Task: estimate the r2SCAN result for the scandium rhodium beryllium boride Sc2Rh5BeB2 (P4/mbm).
Answer: CIELAB lightness L* 75, CIELAB a* -1, CIELAB b* 2 and metric chroma C*ab 3

Task: estimate the r2SCAN result for intermetallic SrIn2Pb4 (P-1).
Answer: net magnetic moment μ 0.00 μB/atom

Task: estimate the r2SCAN result for the strontium platinum ruthenium oxide Sr2PtRuO6 (C2/m).
Answer: D(EF) 0.083 per eV per atom

Q: What does r2SCAN give for Ba3WO5Br2 (Cmcm)?
A: The ΔE_hull is 0.0 meV/atom, the atomization energy per atom is 5.67 eV/atom, the crystallographic density Dx is 5.69 g/cm^3 and the formation energy E_f calculated with spin–orbit coupling (SOC) is -2.856 eV/atom.

Task: estimate the r2SCAN result for CsCmW2O8 (C2/c).
Answer: W–O nearest-neighbor distance 1.77 angstrom, nearest-neighbour distance d(Cm–O) 2.38 angstrom and Cs–O nearest-neighbor distance 2.97 angstrom

Q: What does r2SCAN+rVV10 give for the thallium strontium plutonium chloride Tl2SrPuCl8 (P2/m)?
A: The volume per atom is 28.7 Å³ per atom.

Q: What does r2SCAN+rVV10 with HSE06 band edges give for PdS2 on PtSeTe (remark: this method failed a lab check: barrier for holes)?
A: The band offset VBM(PtSeTe) − VBM(PdS2) is 1.319 eV.

Task: estimate the r2SCAN result for Ho2Ni2Pb (Cmmm).
Answer: shear modulus 31 GPa and E 82 GPa